DFT results

compound	space group	theory	result
Mg2MnRhAs2	Ibam	r2SCAN	quadrupole coupling size (As) 70.9 MHz; highest NQR line (As) 35.5 MHz
tetragonal SrAcON	P4/mmm, no. 123	r2SCAN	quadrupole coupling size (N) 0.889 MHz; highest NQR line (N) 0.666 MHz
tetragonal Rb₂PdCl₂F₄	I4/mmm, no. 139	r2SCAN	quadrupole coupling size (Cl) 52.5 MHz; highest NQR line (Cl) 26.3 MHz; field gradient Vzz (F) 21.0 ×10²¹ V/m²; field gradient's asymmetry (F) 0.08
tetragonal Hf₂ZrMo	P4/mmm, no. 123	r2SCAN	quadrupole coupling size (Zr) 9.06 MHz; highest NQR line (Zr) 2.72 MHz; field gradient Vzz (Mo) 6.31 ×10²¹ V/m²; field gradient's asymmetry (Mo) 0.00; quadrupole coupling size (Mo) 3.36 MHz; highest NQR line (Mo) 1.01 MHz
orthorhombic ZnMnHfS₄	Imma, no. 74	r2SCAN	quadrupole coupling size (Mn) 20.8 MHz; highest NQR line (Mn) 6.18 MHz; field gradient Vzz (Hf) -8.77 ×10²¹ V/m²; field gradient's asymmetry (Hf) 0.54; quadrupole coupling size (Hf) 715 MHz; highest NQR line (Hf) 148 MHz
Sr2GeF8	C2/m	r2SCAN	quadrupole coupling size (Ge) 29.0 MHz; highest NQR line (Ge) 4.81 MHz
trigonal BaMgBe₂(BO₃)₂F₂	P-3c1, no. 165	r2SCAN	quadrupole coupling size (Mg) 4.11 MHz; highest NQR line (Mg) 1.23 MHz; field gradient Vzz (Be) 0.33 ×10²¹ V/m²; field gradient's asymmetry (Be) 0.00; quadrupole coupling size (Be) 0.427 MHz; highest NQR line (Be) 0.214 MHz
tetragonal La₄Bi₂Sb	I-42d, no. 122	r²SCAN+rVV10	quadrupole coupling size (Bi) 153 MHz; highest NQR line (Bi) 25.4 MHz; field gradient Vzz (Sb) 8.14 ×10²¹ V/m²; field gradient's asymmetry (Sb) 0.00; quadrupole coupling size (Sb) 107 MHz; highest NQR line (Sb) 32.1 MHz
rhombohedral Ca₂IrZn₃	R-3m, no. 166	r2SCAN	quadrupole coupling size (Zn) 22.8 MHz; highest NQR line (Zn) 6.84 MHz
MgHf2Co2	P4/mbm	r2SCAN	quadrupole coupling size (Hf) 1246 MHz; highest NQR line (Hf) 267 MHz; field gradient Vzz (Co) 3.89 ×10²¹ V/m²; field gradient's asymmetry (Co) 0.10; quadrupole coupling size (Co) 39.5 MHz; highest NQR line (Co) 8.46 MHz
CsLiCeS3	P21/m	r²SCAN+rVV10	quadrupole coupling size (Li) 0.049 MHz; highest NQR line (Li) 0.028 MHz; field gradient Vzz (Ce) 10.2 ×10²¹ V/m²; field gradient's asymmetry (Ce) 0.12
Rb2Pa(BO3)2	R-3m	r2SCAN	quadrupole coupling size (B) 2.60 MHz; highest NQR line (B) 1.30 MHz; field gradient Vzz (O) -5.84 ×10²¹ V/m²; field gradient's asymmetry (O) 0.78; quadrupole coupling size (O) 3.62 MHz; highest NQR line (O) 0.992 MHz
tetragonal La₂Ir₃ZnGe₄	P-4m2, no. 115	r2SCAN	quadrupole coupling size (Zn) 0.307 MHz; highest NQR line (Zn) 0.092 MHz
rhombohedral ZrTaC₂	R-3m, no. 166	r2SCAN	quadrupole coupling size (Ta) 376 MHz; highest NQR line (Ta) 80.5 MHz; field gradient Vzz (C) -0.06 ×10²¹ V/m²; field gradient's asymmetry (C) 0.00
orthorhombic C₅H₂BrI₂N	Pnma, no. 62	r²SCAN+rVV10	quadrupole coupling size (Br) 587 MHz; highest NQR line (Br) 294 MHz
tetragonal LaSc₂Pd₃	P4/mmm, no. 123	r2SCAN	quadrupole coupling size (Sc) 8.53 MHz; highest NQR line (Sc) 1.83 MHz
tetragonal PdCu₂Al₄	I4/mmm, no. 139	r2SCAN	quadrupole coupling size (Cu) 12.3 MHz; highest NQR line (Cu) 6.17 MHz; field gradient Vzz (Al) 2.25 ×10²¹ V/m²; field gradient's asymmetry (Al) 0.43; quadrupole coupling size (Al) 7.96 MHz; highest NQR line (Al) 2.31 MHz
tetragonal Na₂CdSnS₄	I-4, no. 82	r²SCAN+rVV10	quadrupole coupling size (S) 21.2 MHz; highest NQR line (S) 11.1 MHz
monoclinic K₂CuUCl₈	P2/m, no. 10	r²SCAN+U	quadrupole coupling size (Cu) 26.2 MHz; highest NQR line (Cu) 13.1 MHz
Pd2PtZn2	Cmmm	r2SCAN	quadrupole coupling size (Zn) 3.46 MHz; highest NQR line (Zn) 1.02 MHz
tetragonal MgPt₅Zn₂	I4/mmm, no. 139	r2SCAN	quadrupole coupling size (Zn) 5.05 MHz; highest NQR line (Zn) 1.51 MHz
monoclinic MoO(HSO₄)(SO₄)	P2₁/c, no. 14	r²SCAN+U+rVV10	quadrupole coupling size (H) 0.151 MHz; highest NQR line (H) 0.121 MHz
tetragonal SrGdCoO₄	I4mm, no. 107	r²SCAN+U	quadrupole coupling size (Gd) 424 MHz; highest NQR line (Gd) 212 MHz; field gradient Vzz (Co) -0.95 ×10²¹ V/m²; field gradient's asymmetry (Co) 0.19; quadrupole coupling size (Co) 9.66 MHz; highest NQR line (Co) 2.06 MHz
HfNi4Ga3	P4/mmm	r2SCAN	quadrupole coupling size (Ni) 3.41 MHz; highest NQR line (Ni) 1.81 MHz